First-principles data

Compound, Space group, Case, Functional, Result
ordered In0.75Al0.25Sb, I-42m, -, r2SCAN+rVV10, average on-site IFC (In) 113 N/m; average on-site IFC (Al) 125 N/m; average on-site IFC (Sb) 135 N/m
CdAl4O7, C2/c, at 300 K, r²SCAN, lattice thermal conductivity along the a axis within a single 100 nm grain 4.7 W/m-K; κ_L ∥ b (within one 100 nm grain) 3.9 W/m-K; grain-interior phonon thermal conductivity parallel to c at 100 nm grain size 7.0 W/m-K
Rb2LaPaTe4, P2/m, -, r2SCAN+rVV10, mean Bader effective charge Q_B of Rb 0.77 e; mean Bader effective charge Q_B of La 1.71 e; mean Bader effective charge Q_B of Pa 1.80 e; mean Bader effective charge Q_B of Te -1.27 e
PdCu4Sb, F-43m, -, r²SCAN, bare Drude plasma energy 5.89 eV; lowest plasmon energy 15.16 eV; localized surface plasmon resonance quality factor −ε_1/ε_2 at 633 nm 0.59; total solar absorptance of an opaque surface 32 %; visible transmittance T_vis at a film thickness of 10 nm 24 %; average interband dielectric loss factor ε″ over the 800–2500 nm band 41